In4SiS4 [Cc]
functional: r2SCAN+rVV10
elastic shear modulus: 10.7 GPa
Young's modulus of elasticity: 27.9 GPa
Poisson's ratio (μ): 0.31
ρ: 4.48 g cm⁻³
bulk modulus of elasticity: 23.5 GPa
universal anisotropy: 1.5

ordered ZnS₀.₇₅Te₀.₂₅ [Amm2, #38], neutral Zn self-interstitial (Znᵢ), 32-atom cell, from the pure elements
functional: PBEsol
defect formation energy: 2.4 eV

FeNi₂Cu [P4/mmm, #123], on the lattice of FePd2Cu
functional: LDA
calculated energy band gap: 0.0 eV

BaGeTeO₆ [P312, #149], Sm on the Ba site (Sm(Ba)), in the growth that favours it most
functional: r2SCAN with HSE06 band edges
defect formation energy at the valence band maximum (q = +1): -1.96 eV
defect formation energy at the valence band maximum (q = -1): 6.87 eV

C₃₂H₁₆CuF₁₂N₈Sb₂ [P1̄, #2]
functional: r2SCAN+rVV10
DOS(E_F) (with SOC): 0.11 per eV per atom

Ge₃Si₂C [P3m1, #156], Ga on the Si site (Ga(Si)) (site 1 of 2), 1 in 18
functional: HISS
average DOS within approximately ±0.4 eV of the Fermi level: 0.049 states/eV per atom

Cs2SnW3O12 [C2]
functional: r²SCAN
electron DOS effective mass: 6.3 m_e
electron effective density of states (Nc) at 300 K: 4e+20 cm^-3
E_CB2 − E_CB1: 0.49 eV
hole eff. mass: 5.8 m_e
hole density-of-states effective mass: 12 m_e
300 K effective density of valence-band states N_V: 1e+21 cm^-3

HfSnSe₄ [P3̄m1, #164], 1 + 1 superlattice
functional: PET-MAD-S 1.6+D3(BJ) (machine-learned potential)
average lattice thermal conductivity at 300 K: 5.426 W m-1 K-1
in-plane (⊥ c) lattice thermal conductivity at 300 K: 7.783 W m-1 K-1
c-axis lattice thermal conductivity at 300 K: 0.711 W m-1 K-1
mean κ_lat of the monoisotopic crystal at T = 300 K: 5.521 W m-1 K-1

Ni2PdF6 [P-31m]
functional: HSE06
calculated energy band gap: 3.8 eV

Fm-3m CaF2(110) on Pnma GdGaO3(001)
functional: r2SCAN+rVV10
work of separation (WoS): 1.29 J/m2
closest atomic contact across the interface: 2.23 Å
interfacial dipole: -1.55 eV

MgPd₄Ga₂Al [R3̄m, #166]
functional: r²SCAN
resistivity–mean free path product along the worst axis: 13.9 ×10⁻¹⁶ Ω m²

Ag₄HgGe₂S₇ [Cc, #9]
functional: r2SCAN + spin-orbit coupling
remark: The undoped crystal's own electrons and holes change the coefficient by 10 μV/K or more up to 10¹⁹ per cm³ at 900 K, and the second set's often at heavier doping and lower temperature too. Those values, of which some even have their sign reversed, hang on the gap, and on giving electrons and holes the same relaxation time. r2SCAN usually makes a gap too narrow. HSE06 gives these bands a gap of 1.62 eV
thermopower S (undoped, best-conducting direction, 600 K): -719 uV/K
thermopower S (undoped, best-conducting direction, 900 K): -499 uV/K
Seebeck coefficient S of the undoped material at 600 K along the axis of second-highest conductivity: -608 uV/K
Seebeck coefficient S of the undoped material at 900 K along the axis of second-highest conductivity: -459 uV/K
thermoelectric power of the undoped crystal along its least conducting principal axis at 600 K: -648 uV/K
thermoelectric power of the undoped crystal along its least conducting principal axis at 900 K: -447 uV/K